{"compound": "L12 TaCo3", "space_group": "Pm-3m", "method": "EAM (force field)", "volume of the unit cell [Å³]": 49.33, "number of atoms in the cell": 4, "volume per atom [Å³]": 12.33}
{"compound": "MgSrSi2P4", "space_group": "I-4, no. 82", "method": "r2SCAN", "volume of the unit cell (16 atoms) [Å³]": 346.6}
{"compound": "SnSi3CGe3", "space_group": "Cm, no. 8", "method": "PBE", "volume of the unit cell [Å³]": 318.5, "number of formula units Z": 2}
{"compound": "Mg2GeSiP4", "space_group": "I-4, no. 82", "method": "r2SCAN", "volume of the unit cell [Å³]": 343.2, "number of formula units Z": 2}
{"compound": "VCuF6", "space_group": "P-1, no. 2", "method": "r2SCAN", "volume of the unit cell (Z = 1) [Å³]": 96.96}
{"compound": "AlPb2NaF8", "space_group": "P-1, no. 2", "method": "r2SCAN", "volume of the unit cell [Å³]": 184.9, "number of atoms in the cell": 12}
{"compound": "ordered PbZr0.5Ti0.5O3", "space_group": "Pmm2, no. 25", "method": "AM05+U", "volume of the unit cell (10 atoms) [Å³]": 136.5}
{"compound": "W3Ge5As", "space_group": "C2, no. 5", "method": "r2SCAN+SOC", "volume of the unit cell [Å³]": 275.2, "number of atoms in the cell": 18}